According to r2SCAN+rVV10, the (210) surface of BiAsSe in Pnma (ending in BiAsSe over BiAsSe) has a directionally averaged tensile surface stress of 0.0 N/m.
According to r2SCAN, Ni₅Ce₂B₄ (110) in C2/m, No. 12 (outermost layer B, subsurface Ni) has a directionally averaged tensile surface stress of 1.8 N/m.
According to r2SCAN, In₅MgY₆ (010) in Cmmm, No. 65 (outermost layer Y₂In, subsurface In) has a directionally averaged tensile surface stress of 1.2 N/m.
At the r2SCAN+rVV10 level, C₁₀H₁₄CdN₄O₄ (011) in P-1, No. 2 (outermost layer H, subsurface H (out of NH₂), C, C (out of CN), C, H, N (out of CN), NH (out of NH₂), H and C) shows a directionally averaged tensile surface stress of 0.1 N/m.
According to r2SCAN, Pd₂UGe₂ (001) in I4/mmm, No. 139 (outermost layer half a plane of U, subsurface Ge) has a directionally averaged tensile surface stress of 0.4 N/m.
According to r2SCAN, the (11-20) surface of YH3 in P63cm (ending in half a plane of H over 3 H) has a directionally averaged tensile surface stress of 1.4 N/m.
According to r2SCAN, SnMgNa₂ (10-10) in P6₃/mmc, No. 194 (outermost layer half a plane of Mg, subsurface Na₂Sn) has a directionally averaged tensile surface stress of 0.4 N/m.
At the r2SCAN+rVV10 level, Pb₂KBr₅ (101) in I4/mcm, No. 140 (outermost layer half a plane of Br, subsurface Br and Pb) shows a directionally averaged tensile surface stress of 0.2 N/m.